Simulation summary

| compound | symmetry | system | functional | remark | result |
|---|---|---|---|---|---|
| AlMn4Zr | F-43m | (110) slab, terminated by ZrMn2Al over 2 Mn | r²SCAN | - | vacuum work function 3.9 eV |
| rhombohedral silver bismuth selenide | - | (0001) slab, terminated by half a layer of Ag over Se | r²SCAN | - | outward relaxation of surface Ag atoms relative to the slab center -0.89 Å |
| Ca2MoN3 | P-1 | - | vdW-DF-C09 | - | computed band-gap energy 0.9 eV |
| BiCuTe3 | Cmc21 | - | MACE-MPA-0 (machine-learned potential) | - | Voigt–Reuss–Hill shear modulus 10.95 GPa; polycrystalline Young's modulus (Hill) 30.07 GPa; ν_H 0.373; v_L (polycrystal) 2.862 km s⁻¹; polycrystalline transverse sound velocity 1.287 km s⁻¹; elastic-constant Debye temperature T_D 134.8 K |
| MgO2H2(0001) on a SrMg2N2(0001) substrate | - | - | r2SCAN+rVV10 with HSE06 band edges | - | valence band offset ΔE_v (positive if lower in SrMg2N2) -3.16 eV; conduction band offset ΔE_c (positive if lower in SrMg2N2) 0.437 eV |
| Re3Tl2S6 | C2/c | - | HSE06 | - | computed band-gap energy 1.9 eV |
| SrAu2Ga2 | P4/nmm | (111) surface | r²SCAN | - | vacuum work function 3.7 eV |
| SrY2O4 | Pnma | Zr on Y's site, site 4c at 0.08 0.25 0.89 | DD-RSH-CAM | further charges may be stable | ZPL (h⁺ capture at q = 0) 6.26 eV; d_FC (hole capture, initial charge state 0) 1.24 eV; average vibrational quantum for hole capture by a center of charge 0 65 meV; lower limit of the Huang-Rhys parameter for hole capture at q = 0 19.2; classical NMP hole-capture barrier (initial charge state 0) 5.08 eV; E_em (radiative h⁺ capture, initial charge 0) 5.02 eV |